Computed values

compound; functional; remark; electron barrier [eV]; hole barrier [eV]; experimental value
TiCu contact to InAs(110); r2SCAN with HSE06 band edges; this method failed its lab check; -0.39; 0.64; -
Os contact to 6H-SiC(000-1); r2SCAN with HSE06 band edges; this method failed its lab check; 0.89; 2.02; -
Ni(100) [Fm-3m] deposited on ZnSe(100) [F-43m]; r2SCAN+rVV10 with HSE06 band edges; this method failed a lab check: a barrier's change between two metals on one substrate; 1.55; 0.794; Ni on ZnSe: Schottky barrier for electrons 1.49 eV (Ni/Au contact, vapour-phase-grown ZnSe), Schottky barrier for holes 0.96 eV (film, barrier for hole injection from Ni)
Fd-3m ZrW2(111) on C2/c Nb2O5(100); r2SCAN+rVV10 with HSE06 band edges; this method failed a lab check: a barrier's change between two metals on one substrate; 0.30; 3.81; -
PdIn contact to InGaP2(110); r2SCAN with HSE06 band edges; "this method failed a lab check: a barrier's change between two contacts on one III–V crystal; this method failed a lab check: a barrier's change between two nitrides or other such compounds on Si or Ge"; 0.99; 0.74; -
NbCr2 contact to c-BN(001); r2SCAN with HSE06 band edges; this method failed its lab check; 3.52; 2.26; -
Cu(111) [Fm-3m] deposited on SrZn2As2(0001) [P-3m1]; r2SCAN+rVV10 with HSE06 band edges; this method failed a lab check: a barrier's change between two metals on one substrate; 0.303; 0.785; -
NiGe(001) [Pnma] deposited on SiO2(110) [I-42d]; r2SCAN+rVV10 with HSE06 band edges; this method failed a lab check: a barrier's change between two metals on one substrate; 3.43; 4.40; -